Calculated properties

Hf₂TiN₃ [Immm]
functional: hybrid DFT (HSE06)
cell volume V (12 atoms): 131.0 Å³

In2Al2Se3Te [Pm]
functional: SevenNet-l3i5+D3(BJ) (machine-learned potential)
cell volume V: 227.2 Å³
number of formula units Z: 1
volume per atom: 28.40 Å³

BeMg3S2Te2 [R3m]
functional: MACE-MPA-0 (machine-learned potential)
cell volume V (hexagonal axes, 24 atoms): 623.0 Å³

BeHgS₂ [P4̄m2]
functional: DFT (LDA)
cell volume V: 74.47 Å³
number of formula units Z: 1

Ti₄MoN₄ [I4/m]
functional: DFT (r2SCAN)
cell volume V: 187.0 Å³
number of formula units Z: 2
volume per atom: 10.39 Å³

MgFeMo2O8 [C2/m]
functional: r2SCAN+U
cell volume V (Z = 4): 611.5 Å³

Ba₂Ir₂I [R3̄m]
functional: DFT-PBE
cell volume V (hexagonal axes): 492.3 Å³
number of formula units Z: 3

Fr₂SnI₄ [I4/mmm]
functional: PET-MAD-S 1.6 (machine-learned potential)
cell volume V (14 atoms): 743.3 Å³

SbSe2 [C2/m]
functional: r2SCAN+rVV10
cell volume V: 326.4 Å³
number of atoms in the cell: 12

ScTiHfN [P3̄m1]
functional: PET-MAD-S 1.6 (machine-learned potential)
cell volume V: 128.2 Å³
number of formula units Z: 2

ZrTi₃H₄ [Pmmm]
functional: DFT (r2SCAN)
cell volume V: 85.52 Å³
number of formula units Z: 1
volume per atom: 10.69 Å³

NH₄NaMnP₂O₇·3H₂O [Cc]
functional: r2SCAN+U
cell volume V: 886.0 Å³
number of atoms in the cell: 100

NaLi₂Mg₂Hf₄B₁₀ [P3m1]
functional: DFT (r2SCAN)
cell volume V (Z = 1): 240.9 Å³

Cd3Zn4Te7 [Cm]
functional: DFT-PBEsol
cell volume V: 851.9 Å³
number of formula units Z: 2

Sr2ZrRh4Sb3 [P-4m2]
functional: DFT (r2SCAN)
cell volume V: 218.8 Å³
number of atoms in the cell: 10

B₃P₂Bi [P3m1]
functional: DFT (r2SCAN)
cell volume V: 173.2 Å³
number of atoms in the cell: 12

InAlNSb [P3m1]
functional: CHGNet 0.3.0 (machine-learned potential)
cell volume V (4 atoms): 87.21 Å³

Na₈BaSr₃ [P3m1]
functional: DFT (r2SCAN)
cell volume V: 533.0 Å³
number of formula units Z: 1

In3Al2P5 [I-4m2]
functional: rVV10
cell volume V (20 atoms): 485.4 Å³

KAlZr₂O₆ [Amm2]
functional: SevenNet-0 (machine-learned potential)
cell volume V: 380.5 Å³
number of atoms in the cell: 20
volume per atom: 19.02 Å³

Zr₂TiCo₆Sn₃ [Immm]
functional: DFT-PBEsol
cell volume V (24 atoms): 347.3 Å³

OsGa [Pm3̄m]
functional: r2SCAN+rVV10
cell volume V: 27.38 Å³
number of formula units Z: 1

YGa₂Al [Cmcm]
functional: DFT (r2SCAN)
cell volume V (16 atoms): 308.6 Å³

Cs₂RhF₄Cl₂ [I4/mmm]
functional: hybrid DFT (HSE06)
cell volume V: 450.6 Å³
number of atoms in the cell: 18